With r2SCAN+rVV10, we obtain for monoclinic Cl6TlU (space group No. 12) an electron mass (along a) of 2.6 m_e and an electron mass (along b) of 30 m_e.

Calculations on a germanium-on-yttrium antisite in pyrochlore Ge2O7Y2 (space group No. 227) (in the growth environment that most promotes this defect) with r2SCAN with HSE06 band edges yield a formation energy with Fermi level at valence band top (charge +1) of -1.83 eV, a formation energy with Fermi level at valence band top (charge 0) of 1.86 eV and a formation energy with Fermi level at valence band top (charge -1) of 4.93 eV.

Calculations on Cl on O's site in Pb5O4(SO4) (space group P21/c) (site 4e at 0.14 0.67 0.21) with r2SCAN with HSE06 band edges (remark: further charges may be stable) yield a transition level above valence band (+1/0) of 3.01 eV and a transition level below conduction band (+1/0) of 0.44 eV.

With r2SCAN+rVV10 shifted to the HSE06 gap, we obtain for orthorhombic AgCl4LiSr (space group No. 74) a refractive index at long wavelengths of 1.73, an electronic permittivity of 3.00, a refractive index at 589 nm of 1.76, a birefringence at long wavelengths of 0.050, a birefringence at 589 nm of 0.055 and a Abbe number of 41.

With r²SCAN, we obtain for Ga on Si's site in amorphous Si4O5N2 (mean over sites, Fermi level at the valence band's top, against α-Ga and Si) (remark: the same calculation in HSE06 failed its lab check in oxides; a learned potential made the glass) a formation energy (charge 0) of 4.15 eV, a formation energy (charge -1) of 4.77 eV and a formation energy (charge -2) of 9.37 eV.

With MN12-SX, we obtain for a neutral aluminum-on-indium antisite (site 4 of 4) in monoclinic ordered In0.8Al0.2P0.2Sb0.8 (space group No. 8) (30-atom host supercell) a calculated widest gap near the Fermi level of 0.359 eV and a calculated gap between filled and empty levels of 0.359 eV.

Calculations on orthorhombic CuS5SbSr2 (space group No. 36) with r²SCAN yield an elastic constant (C11) of 129 GPa, an elastic constant (C12) of 28.3 GPa, an elastic constant (C13) of 36.3 GPa, an elastic constant (C22) of 59.6 GPa, an elastic constant (C23) of 36.8 GPa and an elastic constant (C33) of 52.5 GPa.

Calculations on tetragonal Al3Sc5 (space group No. 139) with r²SCAN yield a states at the Fermi level of 0.51 per eV per atom.

With r2SCAN+U shifted to the HSE06 gap, we obtain for tetragonal Cr2LaO8Pr (space group No. 119) (remark: 4f levels left out) a calculated onset above band gap of 0.14 eV, an onset of direct absorption at 10 per μm of 4.22 eV, a direct absorption at 589 nm of 0.00 per μm and an efficiency of an ideal solar cell 0.5 μm thick by direct absorption of 7.6 %.

With optB86b-vdW, we obtain for rhombohedral Bi2Te3 (space group R-3m) a formation energy of -0.22 eV per atom. As measured, it has a formation enthalpy of -77.4 kJ/mol (298 K).

Calculations on triclinic Cs3MnO3 (space group No. 2) with r2SCAN+U yield a largest spin moment within a sphere of 3.14 μB.

With r2SCAN+rVV10, we obtain for orthorhombic AgBr4Cu2Tl (space group No. 23) an electron effective mass of 0.68 electron masses.

Calculations on cubic InIr4Se8 (space group No. 216) with r²SCAN yield a permittivity at 633 nm (ε1) of 11 and a permittivity at 633 nm (ε2) of 11.

Calculations on holes in orthorhombic GaInS5Sr2 (space group No. 36) with r2SCAN+SOC yield a Seebeck coefficient at 300 K (doping 1e+18 per cm³) of 599 μV/K, a Seebeck coefficient at 300 K (doping 1e+19 per cm³) of 403 μV/K, a Seebeck coefficient at 300 K (doping 1e+20 per cm³) of 220 μV/K and a Seebeck coefficient at 300 K (doping 1e+21 per cm³) of 89 μV/K.

With HSE, we obtain for tetragonal GaNbO4 (space group No. 82) a calculated smallest direct gap of 6.591 eV.

With r²SCAN, we obtain for tetragonal CaGaGePt2 (space group No. 129) a states at the Fermi level of 0.41 per eV per atom.

With r2SCAN+rVV10, we obtain for Zn(NH3)2Cl (space group C2/c) an absorption of a small sphere in water (400 to 700 nm) of 1.4 μm²/μm³ and an absorption of a small sphere in water (700 to 1350 nm) of 13 μm²/μm³.

With r2SCAN+U, we obtain for triclinic Ag3HgO4V (space group No. 1) a formation energy of -1.13 eV per atom.

With r²SCAN, we obtain for monoclinic BiO4Te (space group No. 5) (at T = 600 K) a lattice thermal conductivity within one 100 nm grain (a) of 1.2 W/(m K), a lattice thermal conductivity within one 100 nm grain (b) of 0.72 W/(m K) and a lattice thermal conductivity within one 100 nm grain (c) of 0.91 W/(m K).

With r²SCAN, we obtain for amorphous Ti0.58Hf0.31Sr0.11Ox (remark: a learned potential made the glass) a static dielectric constant of 23.237.

Calculations on tetragonal ordered Ca3Sn0.5Si0.5O (space group No. 123) (under biaxial strain of -1.2% in the (110) plane) with SOGGA11 yield an energy relative to the unstrained cell of 2.861 meV/atom and a mean in-plane stress, positive in tension of -1.355 GPa.

With r²SCAN, we obtain for hexagonal CGe3Pr5 (space group No. 193) a resistivity times mean free path along worst axis of 86.6 ×10⁻¹⁶ Ω m².

Calculations on orthorhombic B2Si2W (space group No. 41) with r²SCAN yield a formation energy of 0.12 eV per atom.

Calculations on orthorhombic Fe3Ge5Y2 (space group No. 72) with r²SCAN yield a states at the Fermi level per eV per atom of its element (Y 4d) of 0.34, a states at the Fermi level per eV per atom of its element (Fe 3d) of 0.76, a states at the Fermi level per eV per atom of its element (Ge 4s) of 0.024 and a states at the Fermi level per eV per atom of its element (Ge 4p) of 0.14.